Experimentally, Ag2GeS3 (Cmc21) has a density of 4.82 g/cm³ (orthorhombic, experimental).
Task: estimate the r2SCAN+rVV10 result for orthorhombic Ag2GeS3 in Cmc21.
Answer: density 4.85 g/cm³, energy above competing phases 7 meV/atom and cohesive energy 3.55 eV/atom

Task: estimate the r2SCAN meta-GGA result for Rh2O3(II).
Answer: change of the mean refractive index with pressure -6.95 10⁻³ per GPa, largest stress-optic coefficient 24.62 per TPa, largest acousto-optic figure of merit for longitudinal sound 43.28 10⁻¹⁵ s³/kg and largest Brillouin figure n⁷p²/ρv 1017 10⁻⁹ m² s/kg

Q: What does DFT-LDA give for cubic LiMgRhSn in F-43m?
A: The elastic constant C44 is 77.90 GPa, the Poisson's ratio (Hill average) is 0.299, the longitudinal speed of sound in a polycrystal is 5.025 km/s, the transverse speed of sound in a polycrystal is 2.693 km/s and the elastic Debye temperature is 359.0 K.

Task: estimate the r2SCAN+rVV10 result for tetragonal RbV2NS2 in P4/mmm.
Answer: density 4.07 g/cm³, cohesive energy 4.95 eV/atom and states at Fermi level 0.355 per eV per atom